Computed values

With r²SCAN+U, we obtain for CaCuF4 (Pnc2) a formation energy relative to the convex hull of 73 meV/atom and a density ρ of 3.98 g/cm³.
Calculations on a (2 0 -1)-oriented surface of SeI3 (C2/m) with r²SCAN+rVV10 yield an E_surf of 0.18 J/m^2.
With DFT-r2SCAN, we obtain for a nearest-neighbor N(O)–Ti(Ga) pair in beta-Ga2O3 (remark: N_O–Ti_Ga(+5) may not be converged; N_O–Ti_Ga(+4) may not be converged; the host may rearrange around N_O–Ti_Ga(+5)) a (4+/5+) level relative to the valence band maximum of -0.38 eV.
With DFT-HSE06, we obtain for AgSn4 (I4/mmm) a computed VBM–CBM gap of 0.00 eV.
Calculations on chalcopyrite MnGeP2 with DFT-PBE yield a formation energy per atom of -0.09 eV atom⁻¹.
With SCAN+rVV10, we obtain for PtPdHgIn (Pmmm) (under 4 GPa) a computed VBM–CBM gap of 0.00 eV.
Calculations on TaTi2 (Cmmm) with SevenNet-l3i5 (machine-learned potential) (remark: doubtful: it relaxed to a cell whose proportions differ from the given one's by over 8%) yield a GH of 6.00 GPa, a Young's modulus E in the Hill approximation of 17.71 GPa, a Poisson's ratio (Voigt–Reuss–Hill average) of 0.477, a polycrystalline longitudinal sound velocity of 3.953 km/s, a vt (polycrystal) of 0.829 km/s and a θD^el of 108.5 K.
Calculations on TaW2Mo (Imm2) with DFT-r2SCAN yield a maximum ρλ over the transport axes of 11.7 ×10⁻¹⁶ Ω m².
Calculations on LaZrZn2 (P4/mmm) with DFT-r2SCAN yield a C_abs/V of a small sphere in water (400–700 nm) of 14 μm²/μm³ and a C_abs/V of a small sphere in water (700–1350 nm) of 4.9 μm²/μm³.
With DFT-r2SCAN, we obtain for Li7CuSi2 (Pnma) a mean Bader charge on lithium atoms of 0.84 e, a mean Bader charge on copper atoms of -1.07 e and a mean Bader charge on silicon atoms of -2.42 e.
Calculations on SrMgAu10 (Pmmm) with DFT-r2SCAN yield a density of states at the Fermi level of 0.27 per eV per atom.
Calculations on Mg2Pd5As2 (P4/mmm) with DFT-r2SCAN yield a nearest-neighbour spacing d(As–As) of 2.37 Å, a closest Pd–As contact distance of 2.41 Å, a closest Mg–Pd contact distance of 2.81 Å and a nearest-neighbour spacing d(Pd–Pd) of 2.81 Å.
With DFT (LDA), we obtain for GaBN2 (C2/m) (remark: doubtful: it includes the strain energy of another functional's geometry) a formation energy per atom of -0.71 eV atom⁻¹.
Calculations on Be6S5O (P31m) (-0.8% (0001) biaxial strain) with DFT-r2SCAN yield a lattice parameter a of 5.697 Å, a length of lattice vector c of 5.452 Å, a density ρ of 2.496 g/cm³, a nearest-neighbor distance averaged over all atoms of 1.912 Å, a smallest first-neighbour distance of beryllium of 1.708 Å and a distance from Be to its farthest first-shell neighbor of 2.077 Å.
With AFQMC, we obtain for ZnO (F-43m) a compression modulus of 154 GPa. As measured, ZnO (P63mc) has a bulk modulus of 141.4 GPa.
Calculations on C20H16Br2 (P-1) (-1.6% biaxial strain in the (001) plane) with rVV10 yield a strain energy Es of 0.395 meV/atom and a half-trace of the in-plane stress tensor (compression negative) of -0.401 GPa.